Simulation summary

compound	space group	theory	enthalpy of mixing ΔH_mix from the C2/m end members Cu₂ZrS₃ and Cu₂ZrSe₃ [meV/atom]
monoclinic Zr₂Cu₄Se₅S	Cm	SG4	8.562